DFT results

With DFT (r2SCAN), we obtain for Co66Fe20B14 metallic glass (at.%) (remark: a learned potential made the glass) a specific mass of 8.24 g cm⁻³. Calculations on rhombohedral Cs2KNpF6 (R-3m, no. 166) with DFT (r2SCAN) yield a volumetric mass density of 4.78 g cm⁻³. Calculations on tetragonal URuAl5 (P4/mmm, no. 123) with DFT (PBEsol) (remark: not the ground state) yield a volumetric mass density of 6.358 g cm⁻³, an average distance from each atom to its closest neighbor of 2.647 Å, an a-axis length of 4.258 Å, a unit-cell edge length c of 6.829 Å and an average distance from the Al site to its first coordination shell of 2.900 Å. With r2SCAN+rVV10, we obtain for a-(ZrO2)0.817(Y2O3)0.183 (remark: a learned potential made the glass) a specific mass of 5.39 g cm⁻³. Calculations on trigonal GaAl4N5 (P3m1, no. 156) with DFT (r2SCAN) yield a volumetric mass density of 3.88 g cm⁻³, a decomposition energy (negative if stable) of 4 meV per atom and a cohesive energy of the solid of 5.55 eV atom⁻¹. With r2SCAN+U, we obtain for AlNb7V7AsO32 (P1) a volumetric mass density of 5.32 g cm⁻³ and a decomposition energy (negative if stable) of 46 meV per atom. Calculations on a-(SnO2)0.794(ZnO)0.148(In2O3)0.058 with r2SCAN+rVV10 (remark: a learned potential made the glass) yield a gravimetric density of 6.588 g cm⁻³, a modulus of elasticity of 127.269 GPa, an average cation coordination number of 5.671, a mean nearest-neighbour bond distance of 2.068 Å and a formation energy of -1.741 eV atom⁻¹. Calculations on amorphous Si80B20 oxynitride with 69% N with r2SCAN+rVV10 (remark: a learned potential made the glass) yield a gravimetric density of 2.785 g cm⁻³, a modulus of elasticity of 190.481 GPa, an average cation coordination number of 3.810, a mean nearest-neighbour bond distance of 1.672 Å and a formation energy of -1.518 eV atom⁻¹. With DFT (r2SCAN), we obtain for SrMoC (P-3m1) a volumetric mass density of 5.63 g cm⁻³, a decomposition energy (negative if stable) of 502 meV per atom, a cohesive energy of the solid of 4.63 eV atom⁻¹ and a DOS at the Fermi level of 0.37 per eV per atom. With r2SCAN+rVV10, we obtain for monoclinic Cd3Al2Si3P8 (Pc, no. 7) a volumetric mass density of 3.59 g cm⁻³, a decomposition energy (negative if stable) of 10 meV per atom and a cohesive energy of the solid of 3.78 eV atom⁻¹. With DFT (r2SCAN), we obtain for Co72Si10B18 metallic glass (at.%) (remark: a learned potential made the glass) a gravimetric density of 7.912 g cm⁻³, a CN_avg of 11.99, a mean nearest-neighbour bond distance of 2.405 Å and a formation energy of -0.037 eV atom⁻¹. With r2SCAN+rVV10, we obtain for orthorhombic CuTe2O4I (Pca2_1, no. 29) a volumetric mass density of 5.72 g cm⁻³ and a cohesive energy of the solid of 3.61 eV atom⁻¹.